DFT results

formula  symmetry  system  method  result
GaAs (gallium arsenide)  -  Ga_As-As_Ga  r²SCAN  transition level above valence band (+1/0) 0.00 eV; transition level above valence band (0/-2) 0.90 eV
monoclinic ordered SrSe0.25S0.75  C2/m, monoclinic  point defect La_Sr, site 4i at 0.13 0 0.38  HSE  transition level above valence band (+1/0) 3.22 eV; transition level below conduction band (+1/0) 0.05 eV